1. AlGeSiO6 in P2: LDA unit cell volume (9 atoms) 140.9 Å³, volume per atom 15.66 Å³
2. zinc-blende AlAs in F-43m: LAK unit cell volume (Z = 4) 188.3 Å³
3. CCl2F3I in Cmce, No. 64: HSE06+D3 unit cell volume 1242 Å³, number of formula units Z 8, volume per atom 22.17 Å³
4. Pb2CdBeS4 in P3m1, No. 156: HSE06 unit cell volume 210.6 Å³, number of atoms in the cell 8